We ran DFT-r2SCAN on tetragonal Y₂CuZn (P4/mmm) and found that its volume is 21.7 Å³ per atom.
We ran r2SCAN+rVV10 on a film of P6₃/m Si₃N₄(101̄0) on R3̄m Bi₂Te₃(0001), coincidence cell 2 and found that its work of separation is 0.631 J m⁻², its shortest nearest-neighbour distance across the interface is 2.16 Å and its interface dipole Δ is 1.29 eV.
We ran r2SCAN+rVV10 on 1L-MoS₂/1L-MgPSe₃ and found that its adhesion energy is 14.47 meV Å⁻², its vdW gap width is 3.599 Å and its interface dipole Δ is 0.078 eV.
We ran r2SCAN+rVV10 on triclinic C₈H₁₅AlN₄O₈P₂ (P1̄) and found that its energy offset between the first and second valence bands is 0.10 eV.
When layered perovskite Sr₂RuO₄(001) (outermost layer O, subsurface Sr) is calculated with DFT-r2SCAN, the direction-averaged surface stress (tensile positive) is 1.3 N/m.
We ran r2SCAN+SOC on orthorhombic TiCoNiPt (Pmmm) and found that its Pt orbital moment for magnetization along the b axis is 0.026 μB.
We ran r2SCAN+U on monoclinic Cs₂PuI₂Cl₄ (C2/m) and found that its net magnetization is 0.00 μB per atom.
When the Fm3̄m CdO(100)/F4̄3m AlP(100) heterointerface is calculated with r2SCAN+rVV10 with HSE06 band edges, the Ev(CdO) - Ev(AlP) is -0.903 eV and the Ec(CdO) - Ec(AlP) is -2.29 eV.
We ran DFT-r2SCAN on tetragonal Fe₅Pt₄Au (P4/mmm) and found that its n(Fe 3d) per atom summed over filled states is 6.5, its EF-referenced center of mass of the occupied Fe 3d partial DOS is -3.24 eV, its n(Pt 5d) per atom summed over filled states is 9.0, its EF-referenced center of mass of the occupied Pt 5d partial DOS is -3.82 eV, its n(Au 5d) per atom summed over filled states is 9.7 and its EF-referenced center of mass of the occupied Au 5d partial DOS is -5.24 eV.
When trigonal Ba₃Ge₆O₉N₄ (P3) is calculated with DFT-r2SCAN (remark: signs depend on the cell's orientation), the piezoelectric coefficient e11 is -0.04 C m⁻², the piezoelectric coefficient e14 is 0.06 C m⁻², the piezoelectric coefficient e15 is 0.24 C m⁻², the piezoelectric coefficient e22 is 0.00 C m⁻², the piezoelectric coefficient e31 is 0.18 C m⁻² and the piezoelectric coefficient e33 is -0.21 C m⁻².
We ran G0W0+BSE on ScCa2BiO6 (R3) (+3.38% shear strain between [0001] and [11-20]) and found that its binding energy E_bind of the lowest momentum-direct exciton is 0.913 eV, its E_opt (first bright exciton) is 3.872 eV and its BSE refractive index at 589 nm is 2.090.
When orthorhombic La₆GeSe₄ (Cmcm) is calculated with r2SCAN+rVV10, the density of states at the Fermi level is 0.57 per eV per atom.
We ran DFT-PBEsol on tetragonal ordered Mg₀.₅Cd₀.₅RhN (P4/mmm) and found that its E_f is 0.05 eV/atom.
We ran DFT-r2SCAN on Nb2PdAl3 (P63/mmc) and found that its shear modulus G is 108 GPa and its Young's modulus is 267 GPa.
When tetragonal NbNiRu₂ (P4/mmm) is calculated with DFT-r2SCAN, the density of states at the Fermi level is 0.81 per eV per atom.
When orthorhombic TlAg₂AsS₄ (I222) is calculated with DFT-r2SCAN, the mean Bader charge on thallium atoms is 0.67 e, the mean Bader charge on silver atoms is 0.45 e, the mean Bader charge on arsenic atoms is 1.18 e and the mean Bader charge on sulfur atoms is -0.68 e.